Pd2AgAu (space group P4/mmm) by r2SCAN → average Pd Bader charge -0.02 e, average Ag Bader charge 0.24 e, average Au Bader charge -0.20 e
Mg2Ni2Ga3 (space group C2/m) by r2SCAN → average Mg Bader charge 1.58 e, average Ni Bader charge -1.15 e, average Ga Bader charge -0.29 e
In2TaNb2S6 (space group R32) by r2SCAN+rVV10 → average In Bader charge 0.66 e, average Ta Bader charge 1.74 e, average Nb Bader charge 1.58 e, average S Bader charge -1.04 e
DyAgSn (space group P6_3mc) by r2SCAN → average Dy Bader charge 1.55 e, average Ag Bader charge -0.77 e, average Sn Bader charge -0.78 e
LuPbH (space group P-6m2) by r2SCAN → average Lu Bader charge 1.62 e, average Pb Bader charge -0.88 e, average H Bader charge -0.74 e
LaMg3Ni8 (space group R3m) by r2SCAN → average La Bader charge 1.14 e, average Mg Bader charge 1.57 e, average Ni Bader charge -0.73 e
Ta3FeRu2 (space group Cmmm) by r2SCAN → average Ta Bader charge 1.06 e, average Fe Bader charge -0.55 e, average Ru Bader charge -1.31 e
Ba2Ag4Zn3Ga (space group P-4m2) by r2SCAN → average Ba Bader charge 1.27 e, average Ag Bader charge -0.60 e, average Zn Bader charge -0.01 e, average Ga Bader charge -0.10 e
K3Li2AlF9 (space group P-3m1) by r2SCAN → average K Bader charge 0.89 e, average Li Bader charge 0.92 e, average Al Bader charge 2.63 e, average F Bader charge -0.80 e
RbTl2UCl8 (space group P2/m) by r2SCAN+rVV10 → average Rb Bader charge 0.88 e, average Tl Bader charge 0.75 e, average U Bader charge 2.49 e, average Cl Bader charge -0.61 e
Fr2Li3GaO4 (space group Ibam) by r2SCAN → average Fr Bader charge 0.81 e, average Li Bader charge 0.89 e, average Ga Bader charge 1.76 e, average O Bader charge -1.51 e
Cs3LaBi2Te6 (space group C2/m) by r2SCAN+rVV10 → average Cs Bader charge 0.75 e, average La Bader charge 1.76 e, average Bi Bader charge 0.91 e, average Te Bader charge -0.97 e